{"compound": "Sr2RhC2", "space_group": "P-3m1", "method": "DFT-r2SCAN", "saturation magnetic polarisation J_s [T]": 0.017, "P(E_F) [%]": 18}
{"compound": "Sc2HfAl3", "space_group": "Imma", "method": "DFT-r2SCAN", "⟨V_Bader⟩(Sc) [Å^3]": 12.6, "⟨V_Bader⟩(Hf) [Å^3]": 18.8, "⟨V_Bader⟩(Al) [Å^3]": 23.4}
{"compound": "ScInS3", "space_group": "Cmc2_1", "method": "HSE06+D3", "direction-averaged LTC in the isotopically pure limit at 300 K (phonon BTE at the HSE06 level) [W m⁻¹ K⁻¹]": 5.56}
{"compound": "La8AsSe4S3", "space_group": "R-3m", "method": "r2SCAN+rVV10", "ε_2^inter(0.5 eV)": 62, "ε_2^inter(0.75 eV)": 20, "ε_2^inter(1 eV)": 8.1, "ε_2^inter(1.25 eV)": 3.8, "ε_2^inter(1.5 eV)": 2.4, "ε_2^inter(2 eV)": 1.8}
{"compound": "Tl5BiSe4", "space_group": "C2/m", "method": "r2SCAN shifted to the HSE06 gap + SOC", "n(0)": 4.06, "electronic part of the relative permittivity (ε_el)": 16.5, "refractive index n (λ = 589 nm)": 4.44, "double refraction at long wavelengths": 0.081, "double refraction for 589 nm light": 0.422, "photon energy at which the direct absorption coefficient reaches 1 μm⁻¹ [eV]": 0.83}
{"compound": "NaCl(100) on top of Sm2O2Te(103), coincidence cell 2", "method": "r2SCAN+rVV10 with HSE06 band edges", "remark": "4f levels left out", "valence band offset of NaCl with respect to Sm2O2Te [eV]": -3.83, "conduction band offset of NaCl with respect to Sm2O2Te [eV]": 0.827}
{"compound": "Hf4GaAlC2", "space_group": "P-6m2", "method": "DFT-r2SCAN", "calculated band-gap energy [eV]": 0.00}
{"compound": "ordered Hf0.5Zr0.5O2", "space_group": "P2_1/c", "method": "DFT-r2SCAN", "rms vibrational amplitude of hafnium along a single axis at T = 298 K [Å]": 0.061, "rms vibrational amplitude of zirconium along a single axis at T = 298 K [Å]": 0.064, "rms vibrational amplitude of oxygen along a single axis at T = 298 K [Å]": 0.076}